B4Cs2O9Si [No. 5]
functional: r2SCAN meta-GGA
shear modulus: 26 GPa
Young's modulus: 64 GPa

B2ReTa2 [No. 127]
functional: r2SCAN meta-GGA
shear modulus: 219 GPa
Young's modulus: 534 GPa

IrNbRu2 [No. 123]
functional: r2SCAN meta-GGA
shear modulus: 157 GPa
Young's modulus: 402 GPa
Poisson ratio: 0.28
density: 13.9 g/cm³
hydrostatic bulk modulus: 306 GPa
universal anisotropy index: 0.85

Al4CoIn [No. 51]
functional: r2SCAN meta-GGA
shear modulus: 49.2 GPa
Young's modulus: 126 GPa
Poisson ratio: 0.28
density: 4.76 g/cm³
hydrostatic bulk modulus: 97.2 GPa
universal anisotropy index: 0.64

GeSe3Ti [No. 62]
functional: r²SCAN+rVV10
shear modulus: 16.7 GPa
Young's modulus: 41.6 GPa
Poisson ratio: 0.25
density: 5.00 g/cm³
hydrostatic bulk modulus: 24.3 GPa
universal anisotropy index: 1.7

C2TaV2 [No. 166]
functional: r2SCAN meta-GGA
shear modulus: 136 GPa
Young's modulus: 347 GPa
Poisson ratio: 0.27
density: 9.21 g/cm³
hydrostatic bulk modulus: 252 GPa
universal anisotropy index: 0.66

Zr3RhIrIn3 [P-6]
functional: r2SCAN meta-GGA
shear modulus: 60.8 GPa
Young's modulus: 158 GPa
Poisson ratio: 0.30
density: 9.42 g/cm³
hydrostatic bulk modulus: 130 GPa
universal anisotropy index: 0.17

Zr4AlC2Se [P-6m2]
functional: r2SCAN meta-GGA
shear modulus: 106 GPa
Young's modulus: 255 GPa
Poisson ratio: 0.20
density: 6.05 g/cm³
hydrostatic bulk modulus: 142 GPa
universal anisotropy index: 0.02